Calculated properties

[r2SCAN meta-GGA] Am6HfO12 [R-3]: mean Bader basin volume (Am) = 17.1 Å³, mean Bader basin volume (Hf) = 10.3 Å³, mean Bader basin volume (O) = 13.7 Å³
[r2SCAN meta-GGA] SrNi2Ga5 [Immm]: mean Bader basin volume (Sr) = 18.6 Å³, mean Bader basin volume (Ni) = 15.6 Å³, mean Bader basin volume (Ga) = 17.5 Å³
[r2SCAN meta-GGA] intermetallic SrCa2Mg [P4/mmm]: mean Bader basin volume (Sr) = 34.6 Å³, mean Bader basin volume (Ca) = 34.0 Å³, mean Bader basin volume (Mg) = 59.3 Å³
[r²SCAN+U] copper cobalt iridium oxide (CuCoIrO6) [P-1]: mean Bader basin volume (Cu) = 9.1 Å³, mean Bader basin volume (Co) = 6.9 Å³, mean Bader basin volume (Ir) = 10.3 Å³, mean Bader basin volume (O) = 10.7 Å³
[r2SCAN meta-GGA] Fe3Ir2Pt [P4/mmm]: mean Bader basin volume (Fe) = 9.6 Å³, mean Bader basin volume (Ir) = 17.2 Å³, mean Bader basin volume (Pt) = 18.0 Å³
[r2SCAN meta-GGA] HfTi2Ru3 [P4/mmm]: mean Bader basin volume (Hf) = 12.4 Å³, mean Bader basin volume (Ti) = 9.3 Å³, mean Bader basin volume (Ru) = 20.1 Å³
[r2SCAN meta-GGA] yttrium magnesium sulfide (Y4MgS7) [Cm]: mean Bader basin volume (Y) = 14.4 Å³, mean Bader basin volume (Mg) = 5.8 Å³, mean Bader basin volume (S) = 28.8 Å³
[r²SCAN+rVV10] Tl3IBrF [P21/m]: mean Bader basin volume (Tl) = 29.5 Å³, mean Bader basin volume (I) = 47.5 Å³, mean Bader basin volume (Br) = 35.3 Å³, mean Bader basin volume (F) = 14.6 Å³
[r²SCAN+rVV10] cesium cobalt vanadium selenide (Cs2CoVSe4) [Fddd]: mean Bader basin volume (Cs) = 38.3 Å³, mean Bader basin volume (Co) = 14.0 Å³, mean Bader basin volume (V) = 10.9 Å³, mean Bader basin volume (Se) = 37.7 Å³
[r2SCAN meta-GGA] VCr3 [Fm-3m]: mean Bader basin volume (V) = 11.5 Å³, mean Bader basin volume (Cr) = 13.3 Å³
[r2SCAN meta-GGA] α-KHoW2O8: mean Bader basin volume (K) = 18.2 Å³, mean Bader basin volume (Ho) = 12.7 Å³, mean Bader basin volume (W) = 9.1 Å³, mean Bader basin volume (O) = 13.4 Å³
[r2SCAN meta-GGA] La2MnPt4Si3 [P-4m2]: mean Bader basin volume (La) = 20.3 Å³, mean Bader basin volume (Mn) = 12.0 Å³, mean Bader basin volume (Pt) = 23.5 Å³, mean Bader basin volume (Si) = 13.2 Å³
[r2SCAN meta-GGA] magnesium niobium oxide (MgNb2O4) [Pbcm]: mean Bader basin volume (Mg) = 5.2 Å³, mean Bader basin volume (Nb) = 11.1 Å³, mean Bader basin volume (O) = 13.0 Å³
[r2SCAN meta-GGA] lanthanum cobalt aluminum sulfide (La3CoAlS7) [P63]: mean Bader basin volume (La) = 20.8 Å³, mean Bader basin volume (Co) = 10.9 Å³, mean Bader basin volume (Al) = 4.9 Å³, mean Bader basin volume (S) = 27.9 Å³
[r2SCAN meta-GGA] lithium niobium fluoride (Li2NbF6) [P-31m]: mean Bader basin volume (Li) = 2.9 Å³, mean Bader basin volume (Nb) = 10.2 Å³, mean Bader basin volume (F) = 13.5 Å³
[r2SCAN meta-GGA] intermetallic Ca2Cu4Zn3Ga [P-4m2]: mean Bader basin volume (Ca) = 14.0 Å³, mean Bader basin volume (Cu) = 18.2 Å³, mean Bader basin volume (Zn) = 17.8 Å³, mean Bader basin volume (Ga) = 18.9 Å³
[r2SCAN meta-GGA] zirconium gold tin carbide (Zr4AuSnC2) [P-6m2]: mean Bader basin volume (Zr) = 13.8 Å³, mean Bader basin volume (Au) = 26.8 Å³, mean Bader basin volume (Sn) = 28.7 Å³, mean Bader basin volume (C) = 14.9 Å³
[r²SCAN+rVV10] C9H10ClNO3 [Cc]: mean Bader basin volume (C) = 9.2 Å³, mean Bader basin volume (H) = 4.7 Å³, mean Bader basin volume (O) = 15.7 Å³, mean Bader basin volume (N) = 15.8 Å³, mean Bader basin volume (Cl) = 27.6 Å³
[r²SCAN+rVV10] W2MoTe2Se2S2 [P3m1]: mean Bader basin volume (W) = 14.7 Å³, mean Bader basin volume (Mo) = 13.9 Å³, mean Bader basin volume (Te) = 28.8 Å³, mean Bader basin volume (Se) = 24.3 Å³, mean Bader basin volume (S) = 23.8 Å³
[r²SCAN+U] barium tungsten oxide (BaW6O18) [C2/m]: mean Bader basin volume (Ba) = 23.1 Å³, mean Bader basin volume (W) = 8.8 Å³, mean Bader basin volume (O) = 14.0 Å³
[r2SCAN meta-GGA] intermetallic Y2CuAu [P21/m]: mean Bader basin volume (Y) = 16.9 Å³, mean Bader basin volume (Cu) = 24.6 Å³, mean Bader basin volume (Au) = 32.6 Å³
[r2SCAN meta-GGA] intermetallic Y4Ni3Ga16 [P4/mmm]: mean Bader basin volume (Y) = 15.1 Å³, mean Bader basin volume (Ni) = 14.5 Å³, mean Bader basin volume (Ga) = 18.3 Å³
[r2SCAN meta-GGA] intermetallic Mg6PdZn5 [P2/m]: mean Bader basin volume (Mg) = 6.2 Å³, mean Bader basin volume (Pd) = 31.6 Å³, mean Bader basin volume (Zn) = 27.0 Å³
[r2SCAN meta-GGA] intermetallic CaGdPd4In2 [P-6m2]: mean Bader basin volume (Ca) = 13.6 Å³, mean Bader basin volume (Gd) = 17.6 Å³, mean Bader basin volume (Pd) = 22.7 Å³, mean Bader basin volume (In) = 21.4 Å³
[r2SCAN meta-GGA] sodium indium rhodium oxide (Na3In2RhO6) [C2/m]: mean Bader basin volume (Na) = 7.8 Å³, mean Bader basin volume (In) = 11.8 Å³, mean Bader basin volume (Rh) = 12.4 Å³, mean Bader basin volume (O) = 13.7 Å³
[r2SCAN meta-GGA] intermetallic In3Ga8Sn [R3m]: mean Bader basin volume (In) = 24.2 Å³, mean Bader basin volume (Ga) = 19.5 Å³, mean Bader basin volume (Sn) = 26.4 Å³
[r²SCAN+rVV10] ordered Sn0.75Ge0.25S [Pm]: mean Bader basin volume (Sn) = 22.4 Å³, mean Bader basin volume (Ge) = 18.9 Å³, mean Bader basin volume (S) = 25.8 Å³
[r2SCAN meta-GGA] Li4MgTeO6 [C2]: mean Bader basin volume (Li) = 3.0 Å³, mean Bader basin volume (Mg) = 4.4 Å³, mean Bader basin volume (Te) = 8.3 Å³, mean Bader basin volume (O) = 14.3 Å³
[r²SCAN+rVV10] Tl3AlBr6 [Cmc21]: mean Bader basin volume (Tl) = 33.8 Å³, mean Bader basin volume (Al) = 5.3 Å³, mean Bader basin volume (Br) = 41.3 Å³
[r2SCAN meta-GGA] intermetallic Ca3Ag2Ga2 [Pbcm]: mean Bader basin volume (Ca) = 15.7 Å³, mean Bader basin volume (Ag) = 29.1 Å³, mean Bader basin volume (Ga) = 31.9 Å³
[r2SCAN meta-GGA] BaBiO(BO3) [C2/m]: mean Bader basin volume (Ba) = 24.2 Å³, mean Bader basin volume (Bi) = 20.2 Å³, mean Bader basin volume (B) = 1.6 Å³, mean Bader basin volume (O) = 15.9 Å³
[r²SCAN+rVV10] cesium indium telluride (CsIn5Te8) [C2/m]: mean Bader basin volume (Cs) = 39.9 Å³, mean Bader basin volume (In) = 21.3 Å³, mean Bader basin volume (Te) = 42.6 Å³